Calculated properties

| compound | symmetry | system | functional | Fe Mössbauer shift δ (w.r.t. alpha-Fe) [mm/s] | Fe quadrupole splitting [mm/s] | main component V_zz of the EFG tensor at Fe [×10²¹ V/m²] | η of the EFG at Fe |
|---|---|---|---|---|---|---|---|
| C10H8FeN4O2 | P-1 | 57Fe Mössbauer spectrum | r²SCAN+rVV10 | -0.11 | -0.77 | -4.54 | 0.35 |
| Zr2FePtBi2 | I-42d | 57Fe Mössbauer spectrum | DFT-r2SCAN | 0.28 | 0.07 | 0.43 | 0.00 |